DFT results

* In3AsSb2 (P3m1): PET-OMat-S (machine-learned potential) unit cell volume (Z = 1) 205.2 Å³
* GeSn6C (P3m1): PET-OMAD-S (machine-learned potential) unit cell volume 224.0 Å³, number of formula units Z 1, volume per atom 28.00 Å³
* InBNP (P3m1): r²SCAN+rVV10 unit cell volume (4 atoms) 59.27 Å³, volume per atom 14.82 Å³
* ScInSe2 (R3m): hybrid DFT (HSE06) unit cell volume (hexagonal axes) 307.9 Å³, number of atoms in the cell 12, volume per atom 25.66 Å³